Ni4Zn3Al6Si (space group P63/mmc) by r2SCAN (remark: the crystal is unstable) → energy liberated by reaction with solid Al 0.23 eV per Al atom